Computed values

Compound	Space group	Case	Theory	Remark	Result
tetragonal ScBi$_{2}$	I4/mmm, no. 139	-	r2SCAN+rVV10	-	magnitude of the Bi quadrupole coupling constant 483 MHz; highest zero-field quadrupole resonance frequency of the Bi nuclei 80.5 MHz
tetragonal Y$_{4}$ZnSi$_{3}$	P4/mmm, no. 123	-	PBEsol	-	theoretical VBM–CBM gap 0.00 eV
orthorhombic Zr$_{2}$Pd$_{3}$Ga$_{4}$	Cmce, no. 64	-	r²SCAN	-	number of electrons in occupied 4d states per Zr atom 3.0; Zr 4d-band center vs. E$_{F}$ (occupied states) -1.88 eV; number of electrons in occupied 4d states per Pd atom 9.2; Pd 4d-band center vs. E$_{F}$ (occupied states) -3.78 eV; number of electrons in occupied 4s states per Ga atom 1.1; Ga 4s-band center vs. E$_{F}$ (occupied states) -6.86 eV
orthorhombic Ir$_{5}$PdAl$_{6}$	Cmmm, no. 65	-	r²SCAN	-	colour parameter L* 72; CIE 1976 a* coordinate 4; CIE 1976 b* coordinate 6; metric chroma C*$_{ab}$ 7
SrCaAl4O8	Imm2	-	r²SCAN	-	EFG tensor eigenvalue V$_{zz}$ for Sr -6.54 ×10²¹ V/m²; electric field gradient asymmetry η at the strontium nucleus 0.52; magnitude of the Sr quadrupole coupling constant 48.3 MHz; highest zero-field quadrupole resonance frequency of the Sr nuclei 7.86 MHz; EFG tensor eigenvalue V$_{zz}$ for Ca -2.47 ×10²¹ V/m²; electric field gradient asymmetry η at the calcium nucleus 0.67
tetragonal Cu$_{3}$SbTe$_{4}$	I$\bar{4}$2m, no. 121	-	PET-OMAD-S (machine-learned potential)	-	formation energy from the elements 0.00 eV per atom
orthorhombic LaTaN$_{2}$O	Fmmm, no. 69	-1.5% axial strain in the [100] direction	r²SCAN	-	harmonic average of the effective mass of holes over crystal directions 0.316 m₀; strain energy 3.532 meV/atom; uniaxial stress (tension positive) -5.586 GPa
tetragonal Nb$_{8}$Ru	I4/mmm, no. 139	-	r²SCAN	-	imaginary part of the dielectric constant due to interband transitions at 3 eV 18; imaginary part of the dielectric constant due to interband transitions at 5 eV 18
tetragonal Ta$_{2}$Ru$_{3}$	I4/mmm, no. 139	-	r²SCAN	-	EFG tensor eigenvalue V$_{zz}$ for Ta 7.75 ×10²¹ V/m²; electric field gradient asymmetry η at the tantalum nucleus 0.00; magnitude of the Ta quadrupole coupling constant 594 MHz; highest zero-field quadrupole resonance frequency of the Ta nuclei 127 MHz
Ca2Ni3Ge	R-3m	-	r²SCAN	-	imaginary part of the dielectric constant due to interband transitions at 0.5 eV 88; imaginary part of the dielectric constant due to interband transitions at 0.75 eV 72; imaginary part of the dielectric constant due to interband transitions at 1 eV 32; imaginary part of the dielectric constant due to interband transitions at 1.25 eV 27; imaginary part of the dielectric constant due to interband transitions at 1.5 eV 19; imaginary part of the dielectric constant due to interband transitions at 2 eV 9.5
cubic TmPt$_{2}$	Fd$\bar{3}$m, no. 227	-	PBE	-	formation energy from the elements -1.10 eV per atom
trigonal YAgTe$_{2}$	P$\bar{3}$m1, no. 164	-	HSE06	-	lowest ω$_{opt}$(Γ) (< 0 if imaginary) 43.03 1/cm
rhombohedral LuGaF$_{6}$	R$\bar{3}$, no. 148	-	PBEsol	-	lowest ω$_{opt}$(Γ) (< 0 if imaginary) 53.30 1/cm; average high-frequency dielectric constant 2.145; static refractive index n(0) averaged over directions 1.464; optical birefringence (extraordinary minus ordinary) 0.003
orthorhombic Sc$_{3}$Mg$_{4}$Al	Immm, no. 71	-	r²SCAN	-	free-carrier plasma energy without interband screening 3.32 eV; lowest unscreened intraband plasma energy over electric-field directions 2.80 eV; ħω of the lowest plasmon 12.45 eV; localised surface plasmon Q factor (−ε$_{1}$/ε$_{2}$) for 633 nm light 0.58; solar absorptance α$_{s}$ (opaque) 36 %; visible light transmission (VLT) through a 10 nm film 26 %
orthorhombic Ca$_{3}$GaSi$_{3}$	Imm2, no. 44	-	r²SCAN	-	Fermi-level DOS projected onto Ca 3d orbitals (per eV per Ca atom) 0.43; Fermi-level DOS projected onto Ga 4s orbitals (per eV per Ga atom) 0.074; Fermi-level DOS projected onto Ga 4p orbitals (per eV per Ga atom) 0.31; Fermi-level DOS projected onto Si 3p orbitals (per eV per Si atom) 0.20
α-Zr$_{2}$O(PO$_{4}$)$_{2}$	-	n-type carriers	HSE06 + spin-orbit coupling	-	thermoelectric power (TEP) at 600 K with doping of 1e+18 per cubic centimetre -699 uV/K; thermoelectric power (TEP) at 600 K with doping of 1e+19 per cubic centimetre -500 uV/K; thermoelectric power (TEP) at 600 K with doping of 1e+20 per cubic centimetre -302 uV/K; thermoelectric power (TEP) at 600 K with doping of 1e+21 per cubic centimetre -109 uV/K
monoclinic CuMgInTe$_{3}$	Cm, no. 8	magnesium-site manganese (Mn$_{Mg}$), Δμ at the growth limit of lowest defect ΔH$_{f}$	r2SCAN+rVV10 with HSE06 band edges	-	ΔE$_{f}$(q = -1) with the Fermi energy at the VBM 1.77 eV
B1 HfN	-	neutral vacant hafnium site (Va$_{Hf}$), Hf-rich growth conditions	r²SCAN	-	formation energy before relaxation 2.15 eV
alpha-quartz SiO$_{2}$	-	defect pair of oxygen-site fluorine and hydrogen in an interstitial position (F$_{O}$–H$_{i}$)	HSE06	-	trap level E$_{t}$ − E$_{v}$ (+2/0) 2.97 eV; trap depth E$_{c}$ − E$_{t}$ (+2/0) 4.81 eV; trap level E$_{t}$ − E$_{v}$ (0/-2) 7.28 eV; trap depth E$_{c}$ − E$_{t}$ (0/-2) 0.50 eV
orthorhombic ZrSc$_{5}$AlAs$_{2}$	Amm2, no. 38	-	OFR2	-	average DOS within approximately ±0.2 eV of the Fermi level 1.137 states/eV per atom
hexagonal WC(10$\bar{1}$0) on rhombohedral CuAlO$_{2}$(01$\bar{1}$2)	-	-	r2SCAN+rVV10	-	minimum atom–atom distance between film and substrate 2.10 Å; interface dipole barrier 0.704 eV
monoclinic Mg$_{2}$Ag$_{3}$Zn$_{2}$	C2/m, no. 12	-	r²SCAN	-	elastic constant C$_{11}$ 110 GPa; elastic constant C$_{12}$ 71.3 GPa; elastic constant C$_{13}$ 51.5 GPa; elastic constant C$_{22}$ 92.3 GPa; elastic constant C$_{23}$ 82.7 GPa; elastic constant C$_{33}$ 111 GPa
rhombohedral Ba$_{2}$Pd$_{6}$SnB	R$\bar{3}$m, no. 166	-	r²SCAN	-	number of electrons in occupied 5p states per Ba atom 6.0; Ba 5p-band center vs. E$_{F}$ (occupied states) -13.46 eV; number of electrons in occupied 4d states per Pd atom 9.4; Pd 4d-band center vs. E$_{F}$ (occupied states) -2.97 eV; number of electrons in occupied 5s states per Sn atom 1.5; Sn 5s-band center vs. E$_{F}$ (occupied states) -7.89 eV
orthorhombic Hf$_{3}$CBi	Cmcm, no. 63	-	r²SCAN	-	Fermi-level DOS projected onto Hf 5d orbitals (per eV per Hf atom) 0.54; Fermi-level DOS projected onto C 2p orbitals (per eV per C atom) 0.060; Fermi-level DOS projected onto Bi 6s orbitals (per eV per Bi atom) 0.014; Fermi-level DOS projected onto Bi 6p orbitals (per eV per Bi atom) 0.18
hexagonal Ta$_{3}$Te$_{2}$Se$_{4}$	P$\bar{6}$m2, no. 187	-	r2SCAN+rVV10	-	NN Ta–Se separation 2.61 Å; NN Ta–Te separation 2.77 Å
orthorhombic Be$_{2}$PN$_{3}$	Cmc2$_{1}$, no. 36	beryllium-site copper (Cu$_{Be}$)	r2SCAN with HSE06 band edges	-	trap level E$_{t}$ − E$_{v}$ (+2/+1) 0.12 eV; trap depth E$_{c}$ − E$_{t}$ (+2/+1) 6.21 eV; trap level E$_{t}$ − E$_{v}$ (+1/0) 1.21 eV; trap depth E$_{c}$ − E$_{t}$ (+1/0) 5.12 eV; trap level E$_{t}$ − E$_{v}$ (0/-1) 2.87 eV; trap depth E$_{c}$ − E$_{t}$ (0/-1) 3.46 eV
trigonal NbW$_{2}$MoS$_{8}$	P3m1, no. 156	+2.4% axial strain in the [1$\bar{1}$00] direction	rVV10	-	V/N 19.2 Å^3/atom
CsNbO3	P21/c	at 300 K	r²SCAN	-	lattice contribution to the thermal conductivity along a within one grain of size 100 nm 1.4 W/mK; κ$_{L}$ along b in a single 100 nm grain 0.51 W/mK; κ$_{L}$ ∥ c (within one 100 nm grain) 0.48 W/mK
tetragonal CsFe$_{2}$Sb$_{2}$	I4/mmm, no. 139	-	AM05	doubtful: the cells may differ in a second way, such as a distortion that only some of them made, so their differences needn't come from the stated change	magnetic moment per atom 0.74 μ_B/atom
C20H34N4O8	P-1	-	r2SCAN+rVV10	-	convex hull distance ΔE$_{hull}$ 96 meV/atom; E$_{coh}$ per atom 4.59 eV per atom; ρ 1.45 g/cc
tetragonal Cu$_{4}$P	I$\bar{4}$2m, no. 121	-	r²SCAN	-	absorption cross section per particle volume (C$_{abs}$/V) for a small sphere immersed in water, 400 to 700 nm 12 μm²/μm³; absorption cross section per particle volume (C$_{abs}$/V) for a small sphere immersed in water, 700 to 1350 nm 4.8 μm²/μm³
orthorhombic La$_{3}$Pd$_{2}$Ag$_{9}$	Immm, no. 71	-	r²SCAN	-	average La Bader charge 1.57 e; average Pd Bader charge -0.54 e; average Ag Bader charge -0.40 e